Within r²SCAN+rVV10, NaSiBO4 (P63) is found to have a unit cell volume (Z = 6) of 424.2 Å³.
Within r2SCAN, CaNiF3 (Pm-3m) is found to have a unit cell volume of 66.97 Å³ and a number of formula units Z of 1.
Na4Se3S (P3m1) was studied in PBEsol, where its unit cell volume equals 192.3 Å³ and its number of formula units Z equals 1.
Within PBEsol, PtNiCuAl3 (P4mm) is found to have a unit cell volume of 78.33 Å³ and a number of formula units Z of 1.
Within r2SCAN, SnGeSiN4 (P21/m) is found to have a unit cell volume of 181.6 Å³ and a number of formula units Z of 2.
Within r2SCAN, Co2FeAl (Fm-3m) is found to have a unit cell volume (Z = 4) of 181.2 Å³ and a volume per atom of 11.32 Å³.
TiNbSiC (P63mc) was studied in r²SCAN+SOC, where its unit cell volume (8 atoms) equals 106.6 Å³.
Within r²SCAN+rVV10, HgP2 (P63/mmc) is found to have a unit cell volume (6 atoms) of 135.0 Å³.
Within r²SCAN+rVV10, RbScCl3 (P63/mmc) is found to have a unit cell volume (10 atoms) of 262.3 Å³.
Cd3ZnHgSe3Te2 (Cm) was studied in HISS, where its unit cell volume equals 591.0 Å³ and its number of formula units Z equals 2.
Within PET-OMat-S (machine-learned potential), Rb2SeBr4 (I4/mmm) is found to have a unit cell volume (Z = 2) of 573.0 Å³ and a volume per atom of 40.93 Å³.
AlVO3 (R-3) was studied in r²SCAN+U, where its unit cell volume (hexagonal axes) equals 280.2 Å³, its number of formula units Z equals 6 and its volume per atom equals 9.340 Å³.
Within r²SCAN+rVV10, B2NOF7 (P1) is found to have a unit cell volume of 128.7 Å³ and a number of formula units Z of 1.
Ba2ZrTiO6 (P4/mmm) was studied in SevenNet-0 (machine-learned potential), where its unit cell volume equals 142.5 Å³, its number of formula units Z equals 1 and its volume per atom equals 14.25 Å³.
Within r2SCAN, CsMg2Zn2P3 (P4/mmm) is found to have a unit cell volume of 372.0 Å³ and a number of atoms in the cell of 16.
HoAu3 (Pmmn) was studied in MS2, where its unit cell volume equals 150.6 Å³ and its number of formula units Z equals 2.
Within AM05, Y3CuO6 (P2/m) is found to have a unit cell volume (Z = 1) of 125.5 Å³.
Within r²SCAN+rVV10, La4N2Te3 (C2/c) is found to have a unit cell volume of 1034 Å³ and a number of atoms in the cell of 36.
ScAlO3 perovskite (Pnma) was studied in HSEsol, where its unit cell volume (Z = 4) equals 181.4 Å³.
Within MACE-MPA-0 (machine-learned potential), Pb4S3Te (Cmmm) is found to have a unit cell volume of 469.6 Å³, a number of formula units Z of 2 and a volume per atom of 29.35 Å³.
Li3YP2 (P-3m1) was studied in MS2, where its unit cell volume equals 94.48 Å³ and its number of atoms in the cell equals 6.
Within HSE06, wurtzite BeTe is found to have a unit cell volume (Z = 2) of 89.32 Å³.
BaCa2 (C2/m) was studied in r2SCAN, where its unit cell volume (Z = 4) equals 605.2 Å³ and its volume per atom equals 50.43 Å³.
RbAlO2 (I-42d) was studied in LDA, where its unit cell volume (Z = 4) equals 236.2 Å³.